DFT results

- c-S2Ti: PBE+D3(BJ) unit-cell volume 886.1 Å³, number of formula units Z 16, volume per atom 18.46 Å³
- BaTa2V2O11 (barium tantalum vanadium oxide) (R-3m): r2SCAN unit-cell volume (hexagonal axes, Z = 3) 755.0 Å³
- hcp Li: PBEsol unit-cell volume 40.18 Å³, number of atoms in the cell 2
- Be3S2Se (Imm2): HSE06 unit-cell volume 181.9 Å³, number of formula units Z 2, volume per atom 15.16 Å³
- ordered ZnSe0.2S0.8 (Imm2): HSE06 unit-cell volume (20 atoms) 411.6 Å³, volume per atom 20.58 Å³
- Hf2S2SeTe (Cm): r2SCAN+D3(BJ) unit-cell volume 607.1 Å³, number of atoms in the cell 24
- CeScSi (cerium scandium silicide) (I4/mmm): MACE-MPA-0 (machine-learned potential) unit-cell volume (Z = 4) 281.9 Å³, volume per atom 23.49 Å³
- PbFCl-type BaClF: PET-OMAD-S+D3(BJ) (machine-learned potential) unit-cell volume (6 atoms) 131.7 Å³, volume per atom 21.95 Å³
- C15 Pt2Tm: vdW-DF3-opt2 unit-cell volume (Z = 8) 436.8 Å³
- Mg3CdZn2O6 (magnesium cadmium zinc oxide) (P3m1): MACE-MPA-0+D3(BJ) (machine-learned potential) unit-cell volume (12 atoms) 151.8 Å³
- BaH3NO6Sr (P-6): MACE-MPA-0 (machine-learned potential) unit-cell volume (Z = 1) 153.9 Å³, volume per atom 12.83 Å³
- Cl3OW (P-42_1m): r2SCAN unit-cell volume (Z = 4) 470.6 Å³, volume per atom 23.53 Å³
- ZrTaN2 (P-3m1): PBEsol unit-cell volume 45.54 Å³, number of formula units Z 1
- BiGaO3 (bismuth gallium oxide) (R-3c): r2SCAN unit-cell volume (hexagonal axes) 347.7 Å³, number of atoms in the cell 30
- BO6Sc3 (Cmc2_1): r2SCAN unit-cell volume (Z = 4) 403.2 Å³
- Hf3SSi2 (Pmmn): r2SCAN unit-cell volume (Z = 2) 203.9 Å³
- KRhS2 (potassium rhodium sulfide) (P-3m1): PET-OMat-S (machine-learned potential) unit-cell volume (Z = 1) 82.48 Å³
- VSb3N5 (Cm): PBEsol unit-cell volume (Z = 2) 273.2 Å³, volume per atom 15.18 Å³
- monoclinic O2Zr (P2_1/c): PBE unit-cell volume (12 atoms) 144.4 Å³
- rhombohedral Cl3Cr (R-3): rev-vdW-DF2 unit-cell volume (hexagonal axes, Z = 6) 523.9 Å³, volume per atom 21.83 Å³
- Sr2OBr2 (Cmmm): SevenNet-0+D3(BJ) (machine-learned potential) unit-cell volume (10 atoms) 263.9 Å³
- LaIrSiP (P4/nmm): LAK unit-cell volume (8 atoms) 164.5 Å³
- TiMoCN (P-3m1): r2SCAN unit-cell volume (8 atoms) 81.14 Å³
- BaBVO5 (P3221): PBE+U unit-cell volume 349.0 Å³, number of atoms in the cell 24
- Hf3N4 (hafnium nitride) (I-43d): SevenNet-l3i5 (machine-learned potential) unit-cell volume 438.8 Å³, number of atoms in the cell 28, volume per atom 15.67 Å³
- FeScF6 (iron scandium fluoride) (R-3): r2SCAN+U unit-cell volume (hexagonal axes) 336.5 Å³, number of formula units Z 3
- GeSc6Se2Te3 (C2/m): MACE-MPA-0 (machine-learned potential) unit-cell volume (24 atoms) 557.6 Å³
- KNaMg2Bi2 (P4mm): B3LYP unit-cell volume 195.6 Å³, number of formula units Z 1
- Zn3In2F8 (zinc indium fluoride) (C2/m): r2SCAN+rVV10 unit-cell volume (26 atoms) 428.2 Å³
- Y3B (R-3m): SG4 unit-cell volume (hexagonal axes, Z = 3) 309.9 Å³
- AgInSi (I4mm): PET-OMat-S (machine-learned potential) unit-cell volume (Z = 2) 119.0 Å³
- Fe-Co-Pt-Ni compound Fe2CoPtNi2 (P4mm): r2SCAN unit-cell volume 72.06 Å³, number of atoms in the cell 6